Formula, Symmetry, Case, Method, Result
tetragonal YTOS (Y2Ti2O5S2), "I4/mmm, tetragonal", absolute temperature 600 K, r2SCAN, lattice thermal conductivity 3.8 W/(m K); isotopically pure lattice thermal conductivity 3.8 W/(m K); lattice thermal conductivity in 100 nm grains 3.1 W/(m K); lattice thermal diffusivity 1.4 mm²/s; isochoric heat capacity 2.63 MJ/(m³ K); heat capacity weighted anharmonic linewidth percent of frequency 6.4
orthorhombic CaIrAl2, "Pnma, orthorhombic", -, r2SCAN, bulk modulus 104 GPa
orthorhombic CaSn2O3, "Pnma, orthorhombic", -, r2SCAN+SOC, undoped Seebeck coefficient (900 K) -467 μV/K
orthorhombic PbMnPa2O8, "Cmmm, orthorhombic", -, r2SCAN, electron density of states mass 2.0 m_e; effective density of conduction states at 300 K 7e+19 per cm³; distance to the next conduction band of its spin 0.84 eV; hole mass 0.86 m_e; hole density of states mass 2.0 m_e; effective density of valence states at 300 K 7.2e+19 per cm³
YRh2Ga2, P4/nmm, "(100) surface, 4.2 Å film", PET-OMAD-S (machine-learned potential), surface energy 1.32 J/m²
tetragonal FePdCu2, "P4mm, tetragonal", +2% axial strain along [100] at fixed cross-section, MACE-MPA-0 (machine-learned potential), lowest optical phonon at the zone centre (negative if imaginary) 103.1 cm⁻¹
tetragonal perovskite PTO, -, native Ti interstitial, r2SCAN with HSE06 band edges, transition level above valence band (+4/+3) 1.61 eV; transition level below conduction band (+4/+3) 1.45 eV; transition level above valence band (+1/0) 2.83 eV; transition level below conduction band (+1/0) 0.23 eV
monoclinic zinc phosphorus trisulfide (Zn2P2S6), "C2/m, monoclinic", -, r2SCAN+rVV10, shear modulus 21 GPa; Young's modulus 52 GPa